crystal & symmetry & theory & conventional cell volume [Å³] & number of formula units Z \\
\hline
YB6 & Pm-3m, cubic & MS2 & 67.93 & 1 \\